Compound  Symmetry  Theory  Result
Mg$_{4}$AgAl$_{3}$  #123  HSE06  unit-cell volume 152.2 Å³; number of formula units Z 1
Ba2IrZn6  P-3m1  r2SCAN  unit-cell volume (Z = 1) 206.0 Å³
Li$_{2}$SrAsP  #107  r2SCAN  unit-cell volume (Z = 2) 194.6 Å³
RbCd$_{4}$P$_{2}$Sb  #166  PBEsol  unit-cell volume (hexagonal axes, Z = 3) 638.5 Å³
TaNbC2  P3m1  PBE  unit-cell volume 135.2 Å³; number of formula units Z 3; volume per atom 11.27 Å³
CaCuAsF  P4/nmm  PBEsol  unit-cell volume (8 atoms) 127.7 Å³; volume per atom 15.96 Å³
zircon-type LuPO$_{4}$  -  LDA  unit-cell volume 267.3 Å³; number of formula units Z 4
RbHS  P21/m  PBEsol  unit-cell volume (Z = 2) 152.9 Å³
MgGeP2  I-42d  r2SCAN+rVV10  unit-cell volume (Z = 4) 350.1 Å³
MnZrGeN$_{3}$  #129  r2SCAN  unit-cell volume (Z = 2) 142.7 Å³
Hf$_{2}$TiN$_{2}$  #12  r2SCAN  unit-cell volume 260.4 Å³; number of formula units Z 4
NaCu$_{2}$LaAs$_{2}$  #164  PBEsol  unit-cell volume 120.0 Å³; number of formula units Z 1
Lu$_{3}$Be$_{2}$Si$_{3}$  #63  r2SCAN  unit-cell volume 537.3 Å³; number of formula units Z 4; volume per atom 16.79 Å³
rock-salt YSe  -  LDA  unit-cell volume (Z = 4) 180.1 Å³
CsNaCdTe2  I-4m2  r2SCAN  unit-cell volume (Z = 2) 368.3 Å³
YPd2P2  P4/mmm  r2SCAN  unit-cell volume 82.93 Å³; number of atoms in the cell 5; volume per atom 16.59 Å³
LuCo4Ga  F-43m  SevenNet-0 (machine-learned potential)  unit-cell volume (24 atoms) 322.9 Å³
Ti$_{3}$In$_{3}$Al$_{2}$  #189  r2SCAN  unit-cell volume (8 atoms) 147.8 Å³; volume per atom 18.47 Å³
BaZrO$_{3}$  #140  MACE-MPA-0 (machine-learned potential)  unit-cell volume 308.2 Å³; number of atoms in the cell 20
OsPtP4  P21  r2SCAN  unit-cell volume 186.7 Å³; number of formula units Z 2
In$_{5}$P$_{3}$Sb$_{2}$  #8  r2SCAN  unit-cell volume 584.1 Å³; number of formula units Z 2
Al$_{3}$PAsSb  #156  r2SCAN  unit-cell volume 578.8 Å³; number of formula units Z 4
Ra$_{2}$CuAmO$_{6}$  #139  r2SCAN+U  unit-cell volume 304.8 Å³; number of atoms in the cell 20
Hf$_{3}$TiO$_{8}$  #121  MACE-MPA-0 (machine-learned potential)  unit-cell volume 265.3 Å³; number of atoms in the cell 24